Computed values

Compound & Symmetry & Method & Remark & Result \\
\hline
PtPd & I4$_1$/amd & EAM (force field) & - & unit cell volume 117.8 Å³; number of formula units Z 4 \\
CaGe$_2$Al$_2$ & P4/nmm & r2SCAN+SOC & - & volume of the conventional unit cell (10 atoms) 210.0 Å³ \\
β-tin monosulfide & Cmcm & optB86b-vdW & - & cell volume 191.7 Å³; number of atoms in the cell 8 \\
FeRhPdZn & F$\bar{4}$3m & MACE-MPA-0 (machine-learned potential) & - & cell volume (Z = 4) 224.2 Å³ \\
CoPdIn$_2$ & P4/mmm & r²SCAN & - & unit-cell volume (Z = 1) 65.68 Å³; volume per atom 16.42 Å³ \\
CoNi$_3$ & P4/mmm & GGA-PBEsol & - & volume of the unit cell 42.09 Å³; number of formula units Z 1 \\
Ti$_4$Ta$_3$Hg$_2$B$_{12}$ & P$\bar{3}$m1 & r²SCAN & - & cell volume 216.3 Å³; number of atoms in the cell 21 \\
Heusler Ni$_2$NbAl & - & GGA-PBEsol & - & conventional cell volume 208.2 Å³; number of formula units Z 4; volume per atom 13.01 Å³ \\
silver (Ag) & P$\bar{3}$m1 & r2SCAN+rVV10 & - & unit cell volume (43 atoms) 789.9 Å³ \\
Ga$_2$Ru & P4/mmm & GGA-PBEsol & - & unit cell volume (Z = 1) 49.75 Å³ \\
HfGeSi & Cmcm & r²SCAN & - & cell volume V (Z = 4) 204.1 Å³ \\
molybdenum pentafluoride (MoF$_5$) & C2/m & GGA-PBE & it relaxed far from the starting structure & volume of the unit cell (Z = 8) 954.7 Å³ \\
Ni$_2$Pt$_2$AlSi$_7$ & Fmm2 & MACE-MPA-0 (machine-learned potential) & - & unit cell volume (Z = 4) 721.5 Å³; volume per atom 15.03 Å³ \\
ordered CaHf$_{0.5}$Zr$_{1.5}$Ir$_2$ & C222 & BEEF-vdW & - & cell volume V (20 atoms) 455.7 Å³ \\
La$_3$GaC & Pnma & GGA-PBEsol & - & unit cell volume (20 atoms) 524.4 Å³ \\
iridium (Ir) & I4/mmm & HISS & - & unit cell volume 28.59 Å³; number of atoms in the cell 2 \\